DFT results

r²SCAN predicts that V32N3 (space group P2/m) has a volume of the unit cell of 440.6 Å³, a number of atoms in the cell of 35 and a volume per atom of 12.59 Å³.
r²SCAN gives La(OH)₂F (space group P2₁/m, No. 11) a volume of the unit cell of 137.6 Å³ and a number of atoms in the cell of 12.
HSEsol predicts that LiAuTe (space group F-43m, No. 216) has a volume of the unit cell (12 atoms) of 258.0 Å³ and a volume per atom of 21.50 Å³.
MS-B86bl gives Na₂SrMgBi₂ (space group P-4m2, No. 115) a volume of the unit cell (Z = 1) of 212.5 Å³.
PBEsol predicts that Ni₃Ag₂Cu₃Al₄ (space group P3m1, No. 156) has a volume of the unit cell (Z = 1) of 155.1 Å³.
MACE-MPA-0 (machine-learned potential) gives Mn₄FePtCo₄ (space group P4mm, No. 99) a volume of the unit cell (Z = 1) of 122.3 Å³.
PBE gives SnSiO₄ (space group C2, No. 5) a volume of the unit cell of 451.5 Å³ and a number of formula units Z of 4.
PET-OMat-S (machine-learned potential) predicts that Cs₂U₂O₇ (space group C2/m, No. 12) has a volume of the unit cell (22 atoms) of 452.9 Å³ and a volume per atom of 20.59 Å³.